Simulation summary

Cl2 H1 In1 (R-3m, #166) was studied in BEEF-vdW, where its enthalpy of formation equals -0.7 eV atom⁻¹.